{"compound": "triclinic C11H12N2O3S", "space_group": "P-1", "method": "r2SCAN", "r2SCAN gap without SOC [eV]": 2.85}
{"compound": "hexagonal As2PRu3Sc3", "space_group": "P-62m", "system": "(10-10) slab, top layer Sc, then As", "method": "r2SCAN", "isotropic part of the surface stress tensor (positive for tension) [N/m]": 3.1}
{"compound": "trigonal Al7Ga4Zn", "space_group": "P-3m1", "method": "r2SCAN", "nearest-neighbour bond length d(Zn–Al) [Å]": 2.75, "shortest Al–Al distance [Å]": 2.81, "nearest-neighbour bond length d(Ga–Al) [Å]": 2.83}
{"compound": "orthorhombic HfSn4Zr", "space_group": "Amm2", "method": "r2SCAN", "real part of the relative permittivity at 633 nm": 5.9, "Im(ε) at 633 nm": 27}
{"compound": "monoclinic AsAuLa4Se2", "space_group": "P2/m", "method": "r²SCAN+rVV10", "principal component of the electric field gradient at the arsenic site [×10²¹ V/m²]": 1.10, "As-site field-gradient asymmetry parameter": 0.88, "As NQCC (absolute value) [MHz]": 8.30, "highest As NQR frequency [MHz]": 4.66}
{"compound": "Sr3CaMn2O8", "space_group": "P4mm", "method": "r²SCAN+U", "calculated band gap Eg [eV]": 1.25}
{"compound": "NaVF3", "space_group": "Pnma", "method": "r²SCAN+U", "net magnetization [Bohr magnetons per atom]": 0.00}
{"compound": "tetragonal CoGa3Rh2", "space_group": "P4/mmm", "method": "r2SCAN", "Drude plasma energy ħΩ_p [eV]": 4.03, "root-mean-square Fermi velocity [×10⁵ m/s]": 5.42, "product of electrical resistivity ρ and carrier mean free path λ [×10⁻¹⁶ Ω m²]": 18.5, "lowest Drude plasma frequency [eV]": 3.97, "maximum Drude plasma frequency [eV]": 4.05, "ρλ along the most favorable axis [×10⁻¹⁶ Ω m²]": 18.0}
{"compound": "ZrNbVN3", "space_group": "Imm2", "system": "-0.8% biaxial strain in the (001) plane", "method": "PBEsol", "near-Fermi-level density of states (DOS, window half-width ≈ 0.2 eV) [states/eV per atom]": 0.532, "spin polarization ratio near the Fermi energy [%]": 12.31, "largest local spin magnetic moment μ_spin [μB]": 0.403, "ΔE vs. the undeformed cell [meV atom⁻¹]": 1.914, "direction-averaged in-plane stress σip (positive for tension) [GPa]": -3.445}
{"compound": "orthorhombic Al8AsP6Sb", "space_group": "Amm2", "system": "neutral aluminum-site vacancy (next to 1 As and 3 P), 32-atom cell, from the pure elements", "method": "PET-OMat-S (machine-learned potential)", "E_f [eV]": 4.42}
{"compound": "hexagonal HoInMg", "space_group": "P-62m", "method": "HSE06", "thermopower S (undoped, a direction, 300 K) [μV/K]": -5, "thermopower S (undoped, a direction, 600 K) [μV/K]": -9, "thermopower S (undoped, a direction, 900 K) [μV/K]": -14, "intrinsic c-axis thermopower at 300 K [μV/K]": -17, "intrinsic c-axis thermopower at 600 K [μV/K]": -32, "intrinsic c-axis thermopower at 900 K [μV/K]": -37}
{"compound": "triclinic CuEr2O14S2Te2", "space_group": "P-1", "method": "r2SCAN", "RMS atomic displacement (O, a axis, 298 K) [Å]": 0.103, "O rms displacement from equilibrium along b, ⟨u_b²⟩^(1/2), at 298 K [Å]": 0.103, "u_rms,∥c(O, 298 K) [Å]": 0.102}